Computed values

formula; symmetry; case; theory; remark; result
In4Sn4Bi; I4/mmm; -; DFT (r2SCAN); -; "nearest neighbours (In–In) 3.26 Å; nearest neighbours (In–Sn) 3.30 Å; nearest neighbours (In–Bi) 3.35 Å"
Co6Li2CdSi3; Cmmm; in the unit cell of Co6Zn2CdSi3; DFT-PBEsol; -; largest spin moment on one atom 0.150 μB
TiMn2Ga; Fm-3m; -; DFT-PBEsol; doubtful; lowest optical phonon at the zone centre (negative if imaginary) 215.2 cm⁻¹
In6P4AsSb; P3m1; -3% equibiaxial strain in (0001); DFT (r2SCAN); -; "energy relative to the unstrained cell 21.36 meV/atom; mean in-plane stress, positive in tension -4.256 GPa"
NaSn2SbCl8; P2/m; -; r²SCAN+rVV10; -; "mean Bader charge (Na) 0.89 e; mean Bader charge (Sn) 1.36 e; mean Bader charge (Sb) 1.71 e; mean Bader charge (Cl) -0.67 e"
MoWN2; P-6m2; -; DFT (r2SCAN); -; "density 10.95 g/cm³; mean distance to the nearest neighbour 2.040 Å; lattice constant a 3.533 Å; lattice constant c 4.316 Å; mean distance from the Mo site to its 5 nearest neighbours 2.087 Å"
RbCuCoCl4; P21/m; -; r²SCAN+U+rVV10; -; "nearest neighbours (Cu–Cl) 2.22 Å; nearest neighbours (Co–Cl) 2.26 Å; nearest neighbours (Rb–Cl) 3.20 Å"
Sr3Fe2PbO9; P-3m1; -; HSE12s; -; volume 12 Å³/atom